crystal, space group, case, theory, remark, result
PbCo₂(HPO₄)(PO₄)(OH)·H₂O, P2₁/m, -, r2SCAN+U, -, size of the spin moment per cobalt atom with spin-orbit interaction included 2.61 Bohr magnetons; spin contribution to the total magnetic moment with SOC 3.00 μB per formula unit
Ta4Pt5Sn5, I-4, -, r²SCAN, -, basal-plane hole effective mass 4.2 m_e; hole effective mass along the c axis 0.67 m_e
MnPt₃, I4/mmm, -, r²SCAN, -, nearest-neighbour bond length d(Mn–Pt) 2.76 angstrom; shortest Pt–Pt bond length 2.76 angstrom
Na2Mg2US6, C2/m, -, r²SCAN, -, average Bader volume of Na 9.4 Å3; average Bader volume of Mg 5.7 Å3; average Bader volume of U 17.1 Å3; average Bader volume of S 32.5 Å3
C₂H₆BiN₉OS, P1̄, -, HSE06, -, calculated smallest direct gap 3.88 eV; calculated band gap in the presence of spin-orbit coupling 3.11 eV; calculated smallest direct gap including spin–orbit coupling (SOC) 3.25 eV
Ga19SbAs20, I-4, -, r2SCANh, -, formation energy -0.41 eV/atom
CrRu₃, Pm3̄m, -, HSEsol, -, mean atomic volume 12.6 Å³/atom
I4/mmm WSi₂(110) on Cmcm ScGe₂(010), -, -, r2SCAN+rVV10, -, work of separation per unit area 3.01 J/m2; shortest distance across the interface 2.48 angstrom; work function of WSi₂ minus that of ScGe₂ -0.814 eV
Zr₃B₂, P4/mbm, -, HSE06, -, bulk modulus 154 GPa
FeCo₃Ga₂, P4/mmm, "(110) facet, 6.0 Å thick film", PBEsol, -, DOS within ~0.2 eV of E_F 0.878 states/eV per atom; spin polarization P close to the Fermi level -35.51 %; highest spin moment of any atom 2.849 Bohr magnetons
Dy₃AgGeS₇, P6₃, "Sb-on-Ge substitution, in the growth regime where the defect forms most readily", r2SCAN with HSE06 band edges, -, "formation energy (charge +1, Fermi level at VBM) -0.08 eV; formation energy (charge 0, Fermi level at VBM) 1.59 eV; formation energy (charge -1, Fermi level at VBM) 3.40 eV"
AlTi₃N₂ MAX phase, -, -, r²SCAN, -, L* (CIELAB colour) 80; CIE a* 1; b* (CIELAB color) 0.00; C* value in CIELAB color space 1
ScCu₄Si₂, R3̄m, -, r²SCAN, -, Sc 3d partial density of states at the Fermi level per eV per Sc atom 0.74; Cu 3d partial density of states at the Fermi level per eV per Cu atom 0.14; Si 3p partial density of states at the Fermi level per eV per Si atom 0.49
Co₃N, P6₃22, -, PBEsol, -, frequency of the lowest Γ-point optical mode (negative values denote imaginary frequencies) 147.9 cm-1
KTa₀.₅Nb₀.₅O₃/AgTaO₃ on a (001) KTa₀.₅Nb₀.₅O₃ substrate, -, -, a dielectric-dependent hybrid+SOC, -, valence band discontinuity ΔE_v (positive if higher in KTa₀.₅Nb₀.₅O₃) -0.579 eV; calculated E_g(KTa₀.₅Nb₀.₅O₃) 3.288 eV; calculated E_g(AgTaO₃) 3.228 eV
SrMgPt4, F-43m, -, r²SCAN, -, R(450 nm) 55 %; R(550 nm) 55 %; R(633 nm) 60 %; R(650 nm) 61 %
Bi₃O₅, C2/m, -, r2SCAN+rVV10, -, formation energy -1.21 eV/atom
BiPd₂F₁₁, I4/mcm, -, r2SCAN+SOC, -, valence-band spin splitting 0.00 meV; linear spin-splitting coefficient for holes 0.00 eV Å; magnitude of the conduction-band spin splitting 0.00 meV; spin-splitting coefficient α_CB 0.00 eV Å
Rh₃Ga₄, R3̄m, -, r²SCAN, -, Fermi-level density of states 0.45 per eV per atom
Y6As5Te, C2/m, (131) surface, r2SCAN+rVV10, -, work function φ 3.47 eV
Cs₂Pb₂BrCl₅, Amm2, -, HSE06, -, calculated electronic band gap 2.88 eV
PdSe2S4Cl2, P-1, -, r2SCAN+rVV10, -, average electron effective mass 1.80 m_e
MnFeSe₂, P4̄m2, -, r2SCAN+rVV10, -, root-mean-square displacement of Mn along one axis at 0 K 0.049 angstrom; root-mean-square displacement of Fe along one axis at 0 K 0.049 angstrom; root-mean-square displacement of Se along one axis at 0 K 0.046 angstrom
YSc₅N₆, C2/m, -, r²SCAN, -, electron density-of-states effective mass 0.63 m_e; effective density of states at the conduction band edge at 300 K 1.3e+19 cm^-3; energy separation to the next conduction band 1.62 eV; m_h 0.46 m_e; effective hole mass for density of states calculations 0.93 m_e; effective DOS N_v (T = 300 K) 2.2e+19 cm^-3
NbNiGe, I4/mmm, "(001) facet, 6.4 Å thick film", r2SCAN-L, -, DOS within ~0.2 eV of E_F 0.600 states/eV per atom
CaAgZnSi₂, I4̄m2, (001) in-plane biaxial strain of +3%, r²SCAN, -, DOS within ~0.2 eV of E_F 0.210 states/eV per atom; average in-plane stress (σ_xx + σ_yy)/2 (tensile > 0) 4.113 GPa
RuTi2O6, P312, +1.5% biaxial strain in the (0001) plane, mBEEF, -, DOS within ~0.2 eV of E_F 0.314 states/eV per atom; spin polarization P close to the Fermi level -99.59 %; highest spin moment of any atom 1.379 Bohr magnetons
YAcGeO₅, C2/c, -, r2SCAN shifted to the HSE06 gap, -, 589 nm refractive index along an indicatrix axis inclined at 3° to a 1.83; refractive index at 589 nm approximately along c* 1.87; n_b(589 nm) 1.91
BaHf(PO4)2, P-3, at 300 K, r²SCAN, -, a-axis κ_ph within one 100 nm crystallite 1.4 W m⁻¹ K⁻¹; b-axis κ_ph within one 100 nm crystallite 1.4 W m⁻¹ K⁻¹
Rb2MoSe4, Pnma, -, HSE06, -, calculated smallest direct gap 1.57 eV; calculated band gap in the presence of spin-orbit coupling 1.55 eV
full-Heusler Co₂HfSi, -, -, r²SCAN, -, L* (CIELAB colour) 74; CIE a* -4; b* (CIELAB color) -3; C* value in CIELAB color space 5
Sc₄MgHf, P4/mmm, -, r²SCAN, "metallic, and in good metals electrons carry most of the heat", K/μ 1.68; longitudinal wave velocity 4.93 km/s; transverse speed of sound 2.84 km/s; average sound velocity 3.15 km/s; Debye temperature 326 K; glass limit of κ_lat 0.71 W m⁻¹ K⁻¹